DFT results

DFT (PBE) gives gamma-CuBr a harmonic average of the effective mass of holes over crystal directions of 0.420 mₑ. In the lab, it shows a hole mass of 1.4 m_e (from emission band temperature shift, exciton-electron collision emission).
DFT (PBEsol) predicts that YScIn2N4 in R3m has a harmonic average of the effective mass of holes over crystal directions of 0.413 mₑ, a Hill-averaged shear modulus GH of 107.7 GPa, a polycrystalline Young's modulus (Hill) of 270.2 GPa, an elastic stiffness constant C11 of 348.6 GPa and an elastic stiffness constant C12 of 111.1 GPa.
PBE+D3(BJ) gives rock-salt SrS in Fm-3m (+1.5% biaxial strain in the (001) plane, other dimensions held) a harmonic average of the effective mass of holes over crystal directions of 0.543 mₑ, an E_strained − E_unstrained of 4.395 meV atom⁻¹ and an average in-plane normal stress (+ tensile, − compressive) of 1.915 GPa.
DFT (PBEsol) gives cubic BAs in F-43m (uniaxial [111] strain of +4.5%) a harmonic average of the effective mass of holes over crystal directions of 0.241 mₑ, a Hill-averaged shear modulus GH of 121.4 GPa, a polycrystalline Young's modulus (Hill) of 271.9 GPa, an E_strained − E_unstrained of 26.26 meV atom⁻¹ and a σ (uniaxial, tension positive) of 13.40 GPa. Experiment gives unstrained BAs (cubic, F-43m) a shear modulus of 128 GPa and a Young's modulus of 388 GPa (single crystal).